Simulation summary

BLYP run on rock-salt TmAs in Fm-3m finished: unit-cell volume (8 atoms) = 197.9 Å³
LDA run on ScRh2Cu intermetallic in P4/mmm finished: unit-cell volume = 54.93 Å³, number of formula units Z = 1
r2SCAN run on Cu8In6Sn6BiSb3 in Pm finished: unit-cell volume = 530.7 Å³, number of formula units Z = 1
LDA run on Li2GeSe3 in Cc finished: unit-cell volume (24 atoms) = 537.7 Å³, volume per atom = 22.40 Å³
PBE+U run on InV3O8 in Pnnm finished: unit-cell volume (Z = 2) = 324.5 Å³
HSE06 run on lead disulfide in Pnnm finished: unit-cell volume (Z = 2) = 169.9 Å³
PET-OMat-S (machine-learned potential) run on tetragonal molybdenum(IV) oxide finished: unit-cell volume (6 atoms) = 71.89 Å³
r2SCAN+D3(BJ) run on niobium oxide tribromide in C2/m finished: unit-cell volume = 493.9 Å³, number of formula units Z = 4, volume per atom = 24.69 Å³
r2SCAN run on Zr6CO2 in P-31m finished: unit-cell volume = 146.3 Å³, number of formula units Z = 1
r2SCAN+rVV10 run on Sr2CeHgS5 in Cmc21 finished: unit-cell volume = 886.7 Å³, number of formula units Z = 4
r2SCAN run on Pt5GaP in P4/mmm finished: unit-cell volume = 105.5 Å³, number of formula units Z = 1, volume per atom = 15.07 Å³
PBE+D3(BJ) run on WZrSSe3 in P3m1 finished: unit-cell volume (6 atoms) = 127.5 Å³
r2SCAN+SOC run on CuAlSeTe in Cc finished: unit-cell volume (Z = 4) = 390.1 Å³
PBEsol run on rock-salt ThN in Fm-3m finished: unit-cell volume (Z = 4) = 134.6 Å³
r2SCAN run on ThScAu2InSn in P-4m2 finished: unit-cell volume = 150.6 Å³, number of atoms in the cell = 6
r2SCAN run on Sn3Ge5 in I-42m finished: unit-cell volume = 435.5 Å³, number of formula units Z = 2
SevenNet-0 (machine-learned potential) run on lanthanum yttrium nickel germanide LaYNi2Ge4 in Amm2 finished: unit-cell volume (16 atoms) = 301.3 Å³
rVV10 run on uranyl dichloride in R-3m finished: unit-cell volume (hexagonal axes) = 296.4 Å³, number of formula units Z = 3
PET-OMat-S (machine-learned potential) run on MgPt2In intermetallic in P4/mmm finished: unit-cell volume = 67.85 Å³, number of formula units Z = 1
PET-MAD-S 1.6 (machine-learned potential) run on barium aluminum silicide Ba3Al2Si2 in Immm finished: unit-cell volume = 440.2 Å³, number of atoms in the cell = 14
PET-MAD-S 1.6 (machine-learned potential) run on Nb5Te4 in I4/m finished: unit-cell volume (Z = 2) = 402.3 Å³, volume per atom = 22.35 Å³
r2SCAN+rVV10 run on yttrium titanium molybdenum oxide Y2Ti3Mo5O24 in P1 finished: unit-cell volume (34 atoms) = 441.3 Å³
HSEsol run on lanthanum oxysulphate in C2/c finished: unit-cell volume (Z = 4) = 480.6 Å³
r2SCAN run on Ti4FeAu3 in P4/mmm finished: unit-cell volume = 126.2 Å³, number of formula units Z = 1, volume per atom = 15.77 Å³
r2SCAN run on lithium silver chloride Li3AgCl4 in Pmn21 finished: unit-cell volume = 349.4 Å³, number of formula units Z = 2
r2SCAN+rVV10 run on ordered Ge0.0625Si0.9375C in Pm finished: unit-cell volume (32 atoms) = 332.8 Å³
AM05 run on strontium ruthenium iron oxide Sr2RuFeO6 in Fm-3m (remark: doubtful) finished: unit-cell volume = 468.3 Å³, number of formula units Z = 4
PBE run on holmium sulfide HoS2 in P21/c finished: unit-cell volume = 238.9 Å³, number of atoms in the cell = 12
r2SCAN+U run on CaCeAlGeO6 in R3 finished: unit-cell volume (hexagonal axes, 30 atoms) = 318.0 Å³, volume per atom = 10.60 Å³
PBEsol run on chromium(III) phosphide in P-6m2 finished: unit-cell volume (Z = 1) = 23.87 Å³
r2SCAN+U+rVV10 run on Mo(OH)3·H2O in P1 finished: unit-cell volume (Z = 2) = 160.0 Å³
r2SCAN+rVV10 run on Bi2ScAlO6 in R-3 finished: unit-cell volume (hexagonal axes, Z = 3) = 361.7 Å³, volume per atom = 12.06 Å³